DFT results

| formula | space group | theory | remark | result |
|---|---|---|---|---|
| MnPtO4 | I4_1md | r²SCAN | not the ground state | unit-cell volume (Z = 4) 241.3 Å³ |
| HfTi4S3Se7 | P3m1 | PBE+D3(BJ) | - | volume of the conventional unit cell 306.6 Å³; number of formula units Z 1 |
| SnGeSe4 | P-42c | r²SCAN | - | cell volume V 353.9 Å³; number of formula units Z 2 |
| stannite-type copper iron tin selenide | - | MACE-MPA-0 (machine-learned potential) | - | volume of the conventional unit cell (16 atoms) 377.2 Å³ |
| Cd6SSe5 | P2/m | SevenNet-l3i5 (machine-learned potential) | - | unit cell volume 279.5 Å³; number of formula units Z 1 |
| Mg4NiO5 | I4/m | r²SCAN+U | - | cell volume V (Z = 2) 185.0 Å³ |
| Sc5SiTe5 | C2/m | GGA-PBEsol | - | unit cell volume (Z = 2) 556.2 Å³ |
| DyNi2Ge | Pnma | GGA-PBE | - | unit cell volume 254.2 Å³; number of formula units Z 4; volume per atom 15.89 Å³ |
| Fe3Sn | P6_3/mmc | GGA-PBEsol | - | unit cell volume 105.6 Å³; number of formula units Z 2 |
| AgBiSn3Te5 | R3m | r²SCAN+rVV10 | - | volume of the unit cell (hexagonal axes) 924.6 Å³; number of atoms in the cell 30 |
| Pd2InSn | P4/mmm | LAK | - | volume of the unit cell 77.49 Å³; number of atoms in the cell 4 |
| GaAlSb2 | P-4m2 | SevenNet-0+D3(BJ) (machine-learned potential) | - | volume of the conventional unit cell 116.1 Å³; number of formula units Z 1 |
| L21 LaAg2In | - | vdW-DF-C09 | - | volume of the unit cell 361.0 Å³; number of atoms in the cell 16 |
| Co2PdPtMn8 | C2/m | HSE06 | doubtful: the cell isn't fully relaxed | conventional cell volume (24 atoms) 386.3 Å³; volume per atom 16.10 Å³ |
| WMoP2Sb2 | Cm | GGA-PBEsol | - | unit-cell volume 214.0 Å³; number of atoms in the cell 12 |
| NaO2 | P21/c | r²SCAN | - | unit-cell volume (12 atoms) 158.9 Å³; volume per atom 13.24 Å³ |
| Ca2PbSnO6 | C2/m | GGA-PBE | - | unit cell volume 276.2 Å³; number of formula units Z 2 |
| Al2MoO6 | P4_2/mnm | GGA-PBEsol | - | conventional cell volume (Z = 2) 173.0 Å³ |
| Sc3SnO | Pm-3m | GGA-PBEsol | - | unit cell volume (5 atoms) 84.77 Å³ |
| Ba2Pd3P3 | Immm | r²SCAN | - | volume of the unit cell 664.9 Å³; number of atoms in the cell 32; volume per atom 20.78 Å³ |
| Al4As2Se3 | C2 | r²SCAN+rVV10 | - | unit cell volume (Z = 4) 859.3 Å³; volume per atom 23.87 Å³ |
| SrAl2Ge2 | I4/mmm | r²SCAN | - | unit cell volume (Z = 2) 223.7 Å³ |
| antiperovskite Co3InN | - | r²SCAN | - | conventional cell volume (5 atoms) 55.79 Å³ |
| Cd3HgSeS3 | Ima2 | MACE-MPA-0 (machine-learned potential) | - | cell volume V (32 atoms) 878.5 Å³ |
| MgZn5GeO8 | Immm | MACE-MPA-0 (machine-learned potential) | - | conventional cell volume (30 atoms) 320.7 Å³ |
| 4H-SnS2 | P63mc | LDA | - | cell volume 129.6 Å³; number of atoms in the cell 6 |
| Tl3Mn2PaSe6 | C2/m | r²SCAN+rVV10 | - | volume of the unit cell 626.9 Å³; number of formula units Z 2 |
| FePd4Zn | P4/mmm | PET-OMat-S (machine-learned potential) | not the ground state | unit cell volume 87.48 Å³; number of formula units Z 1 |
| TiCu2Ga | F-43m | r²SCAN | - | unit cell volume (16 atoms) 213.8 Å³; volume per atom 13.36 Å³ |
| K3Sr5Sm4AsS11 | Pmma | r²SCAN+rVV10 | - | unit-cell volume 1282 Å³; number of atoms in the cell 48; volume per atom 26.70 Å³ |
| ordered PtSe0.25S0.75 | P-42m | r²SCAN | - | volume of the unit cell 155.3 Å³; number of atoms in the cell 8 |
| Hf2Ti2C3 | C2/m | MACE-MPA-0 (machine-learned potential) | - | volume of the unit cell 182.3 Å³; number of formula units Z 2 |